When K2FeP2 (#72) is calculated with r2SCAN, the volume of the unit cell is 527.6 Å³, the number of atoms in the cell is 20 and the volume per atom is 26.38 Å³.

When ScInO3 (#148) is calculated with HSE06+D3, the unit cell volume (hexagonal axes) is 356.7 Å³ and the number of atoms in the cell is 30.

When ordered Ge0.25Si0.75 (#164) is calculated with GFN1-xTB (tight binding), the unit cell volume is 180.5 Å³ and the number of atoms in the cell is 8.

We ran PET-OMat-S (machine-learned potential) on Ni2InAs (#31) and found that its volume of the unit cell (Z = 2) is 122.4 Å³.

We ran WC on B2 MgAg and found that its volume of the conventional unit cell (Z = 1) is 35.80 Å³.

When BaHg (#221) is calculated with PBE+D3, the unit cell volume is 71.67 Å³ and the number of formula units Z is 1.

When TiTaCAs (#164) is calculated with r2SCAN, the unit cell volume is 109.8 Å³ and the number of formula units Z is 2.

When Ca2Mg2SiGe (#26) is calculated with r2SCAN, the conventional cell volume is 275.4 Å³ and the number of formula units Z is 2.

We ran PBE on Sn2CdSeTe2 (#156) and found that its volume of the conventional unit cell is 178.5 Å³, its number of atoms in the cell is 6 and its volume per atom is 29.75 Å³.

We ran PET-MAD-S 1.6 (machine-learned potential) on GeHf5N8 (#6) and found that its unit-cell volume is 213.1 Å³, its number of formula units Z is 1 and its volume per atom is 15.22 Å³.

We ran r2SCAN on TlSe-type TlInS2 (I4/mcm) and found that its cell volume V (Z = 4) is 418.2 Å³ and its volume per atom is 26.14 Å³.

When HfRhPt (P63/mmc) is calculated with r2SCAN, the cell volume V is 97.62 Å³, the number of formula units Z is 2 and the volume per atom is 16.27 Å³.

When Zn4S3Se (P3m1) is calculated with PBEsol, the unit cell volume (8 atoms) is 160.1 Å³.

When HfP2S6 (#43) is calculated with PBEsol, the unit-cell volume (72 atoms) is 1957 Å³.

We ran optB88-vdW on C40 tungsten disilicide and found that its unit cell volume (9 atoms) is 123.8 Å³ and its volume per atom is 13.76 Å³.

We ran r2SCAN+D3(BJ) on Ta2SnS4Te2 (#156) and found that its cell volume V (Z = 1) is 205.4 Å³ and its volume per atom is 22.82 Å³.

When copper(I) selenide (#224) is calculated with vdW-DF3-opt1, the unit cell volume (Z = 2) is 136.5 Å³.

We ran RPBE on YAlO3 (R-3c) and found that its conventional cell volume (hexagonal axes, Z = 6) is 318.4 Å³.

When Ag2GeS3 (#36) is calculated with LAK, the cell volume V is 574.1 Å³ and the number of formula units Z is 4.

When gamma′-WCo3 is calculated with PBE, the unit cell volume (Z = 1) is 46.48 Å³.

We ran r2SCAN+rVV10 on Ca5Sb2Te3Cl10 (#164) and found that its unit cell volume is 578.4 Å³ and its number of atoms in the cell is 20.

When Li2BiIO6 (#225) is calculated with HSE06, the cell volume is 556.4 Å³ and the number of atoms in the cell is 40.

When Cu2ZnIn2S5 (#8) is calculated with HSE06, the unit cell volume (Z = 2) is 424.8 Å³.

We ran AM05 on BaPbAl4S8 (#89) and found that its cell volume V is 337.8 Å³ and its number of formula units Z is 1.

We ran MACE-MPA-0 (machine-learned potential) on ScTlSe2O8 (#164) and found that its unit-cell volume is 225.0 Å³ and its number of atoms in the cell is 12.

We ran SevenNet-l3i5 (machine-learned potential) on Ta3NbC4 (#65) and found that its unit cell volume is 180.8 Å³, its number of formula units Z is 2 and its volume per atom is 11.30 Å³.

We ran r2SCAN on Lu2Rh2Sb (Immm) and found that its cell volume (10 atoms) is 201.2 Å³.

When chromium monoboride (#62) is calculated with r2SCAN, the unit cell volume (8 atoms) is 67.44 Å³.

When MnP2O7 (#14) is calculated with r2SCAN+U, the volume of the conventional unit cell is 458.8 Å³ and the number of atoms in the cell is 40.

We ran MACE-MPA-0 (machine-learned potential) on TmNi2P2 (#139) and found that its volume of the conventional unit cell is 137.9 Å³, its number of formula units Z is 2 and its volume per atom is 13.79 Å³.

We ran r2SCAN on Ni2AgPb (#225) and found that its unit cell volume is 242.6 Å³ and its number of formula units Z is 4.

We ran PET-MAD-S 1.6 (machine-learned potential) on AuAl (#11) (remark: doubtful: it relaxed to a cell whose proportions differ from the given one's by over 8%) and found that its volume of the conventional unit cell is 139.5 Å³ and its number of atoms in the cell is 8.